Simulation summary

According to r2SCAN, rhombohedral Ba₃TiMoO₈ [R3m] has a cell volume (hexagonal axes) of 655.2 Å³ and a number of formula units Z of 3.

At the HISS level, cubic Nd₃SrN [Pm-3m] (remark: doubtful: the cells may be in different spin or electronic states, so their differences needn't come from the stated change) shows a unit-cell volume of 145.2 Å³, a number of atoms in the cell of 5 and a volume per atom of 29.03 Å³.

According to rev-vdW-DF2, cubic perovskite SrHfO₃ has a unit cell volume of 69.39 Å³ and a number of formula units Z of 1.

At the MACE-MPA-0 (a learned potential that was trained on PBE), at its own relaxed structure and not DFT's level, W5Si3-type Cr₅Si₃ shows a volume of the unit cell (Z = 4) of 374.7 Å³.

According to PBEsol, monoclinic MgHg₃S₂Se₂ [Cm] has a unit cell volume of 423.3 Å³ and a number of formula units Z of 2.

At the PET-OMAD-S (machine-learned potential) level, rock-salt ScS [Fm-3m] shows a volume of the conventional unit cell (8 atoms) of 136.2 Å³.

According to r²SCAN+rVV10, double perovskite NaBa₂ReO₆ has a unit-cell volume (40 atoms) of 562.4 Å³ and a volume per atom of 14.06 Å³.

At the PBE+U level, monoclinic MnZn₃P₂O₉ [C2/m] shows a conventional cell volume of 711.6 Å³ and a number of atoms in the cell of 60.

At the r2SCAN level, Rh2Al3 [P-3m1] shows a unit cell volume of 76.35 Å³, a number of atoms in the cell of 5 and a volume per atom of 15.27 Å³.

According to r2SCAN, hexagonal MoSn₂ [P6₂22] has a cell volume V (9 atoms) of 175.1 Å³.

At the PBE level, monoclinic Ni₃Ga₂Sb₂ [C2/m] shows a unit cell volume (Z = 2) of 241.9 Å³.

According to r²SCAN+rVV10, zinc-blende BN has a unit cell volume of 46.96 Å³ and a number of atoms in the cell of 8.

At the MACE-MPA-0+D3(BJ) (machine-learned potential) level, monoclinic SnPtS₄ [P2/m] shows a unit cell volume of 122.8 Å³ and a number of atoms in the cell of 6.

According to r²SCAN+D3(BJ), triclinic C₄H₅BrN₂O [P-1] has a volume of the conventional unit cell of 282.2 Å³ and a number of atoms in the cell of 26.

According to PBE, GaAlAs2 [P3m1] has a cell volume of 95.14 Å³, a number of formula units Z of 1 and a volume per atom of 23.79 Å³.

At the r²SCAN+rVV10 level, monoclinic CaDyCuTe₃ [P2₁/m] shows a conventional cell volume (12 atoms) of 346.3 Å³ and a volume per atom of 28.86 Å³.

At the HSE06 level, wurtzite GaSb [P63mc] shows a volume of the conventional unit cell (Z = 2) of 115.7 Å³ and a volume per atom of 28.92 Å³.

According to r2SCAN, MgCoCuSn [F-43m] has a unit cell volume of 244.6 Å³, a number of atoms in the cell of 16 and a volume per atom of 15.29 Å³.

According to PBEsol, tetragonal GaAlSb₂ [I-42d] has a cell volume (16 atoms) of 461.8 Å³.

At the HSE06 level, Pt8Ag3PdGe4 [Cm] shows a cell volume V (Z = 2) of 503.0 Å³.

At the HSE06 level, tetragonal Rh₃CuAl₄ [P4/mmm] shows a cell volume V (Z = 1) of 104.9 Å³.

At the r2SCAN level, orthorhombic Sc₃PtSi₃ [Pnma] shows a unit cell volume of 481.0 Å³, a number of formula units Z of 4 and a volume per atom of 17.18 Å³.

At the r²SCAN+U level, rhombohedral RbNa₂CeCl₆ [R3] shows a volume of the unit cell (hexagonal axes, 30 atoms) of 897.9 Å³ and a volume per atom of 29.93 Å³.

According to r2SCAN, orthorhombic TaNbP₂ [Pmm2] has a unit-cell volume (8 atoms) of 126.8 Å³.